orthorhombic Ba4Ca2NdAgHf8O24 (Pmm2) | DFT-r2SCAN | cell volume V: 551.6 Å³ | number of formula units Z: 1
monoclinic ordered In0.625Al0.375Sb (Cm) | DFT-HSE06 | cell volume V (32 atoms): 1048 Å³
monoclinic CaAg(SeO4)2 (C2/m) | DFT-r2SCAN | cell volume V (24 atoms): 355.0 Å³ | volume per atom: 14.79 Å³
monoclinic ZnGeCl4 (P2_1/c) | DFT-HSE06 | cell volume V (Z = 4): 758.4 Å³